Calculations on InGa₃ [Cmcm] with r2SCAN yield a ρ_calc of 6.60 g/cm³. Calculations on the HfC/Ge (110) contact with r2SCAN with HSE06 band edges (remark: this method failed its lab check) yield an electron Schottky barrier of 0.55 eV and a hole Schottky barrier of 0.10 eV. Calculations on interstitial O in Ta2O5 [Cm] with r2SCAN with HSE06 band edges (remark: further charges may be stable) yield a (+3/+2) defect level above the top of the valence band of 0.67 eV, a (+3/+2) defect level below the bottom of the conduction band of 3.97 eV, a (+2/-2) defect level above the top of the valence band of 1.37 eV and a (+2/-2) defect level below the bottom of the conduction band of 3.27 eV. Calculations on Sb incorporated on the Sn sublattice (Sb_Sn) in CuAlSnSe₄ [I4̄] (growth conditions most conducive to defect formation) with r2SCAN+rVV10 with HSE06 band edges yield a defect formation energy at the valence band maximum (q = +1) of -0.01 eV and a defect formation energy at the valence band maximum (q = -1) of 1.75 eV. With r2SCAN, we obtain for a (101̄0)-oriented surface of NdZnSn [P6₃/mmc] (outermost layer a half-occupied layer of Nd, subsurface ZnSn) a direction-averaged surface stress (tensile positive) of 0.9 N/m. With HSE06, we obtain for Rb₂FeCl₂F₂ [C2/m] a calculated direct gap Eg^dir of 4.41 eV. With r2SCAN, we obtain for NpSnF₆ [Fm3̄m] a magnitude of the Np spin magnetic moment with spin-orbit coupling of 2.47 μB. With r2SCAN, we obtain for Sr₂InIrO₆ [C2/m] (remark: has imaginary modes) a softest phonon mode frequency (negative if unstable) of -63 cm-1.